DFT results

formula & symmetry & system & method & cubic anharmonicity of the forces at classical thermal amplitudes as a percentage of the harmonic term & four-phonon percentage of the total scattering rate of heat-carrying phonons & percentage of κ_lat carried by phonon coherences \\
\hline
Zn5TeSe4 & R3m & at 300 K & r²SCAN & 22 & 15 & 1 \\
Al2CuF2O7Si2 & Pnma & T = 600 K & r²SCAN & 18 & 8 & 19 \\
La2STe2 & Cmc21 & T = 300 K & r2SCAN+rVV10 & 19 & 7 & 6 \\
Te6Zr5 & P-3m1 & T = 300 K & r2SCAN+rVV10 & 17 & 10 & 22 \\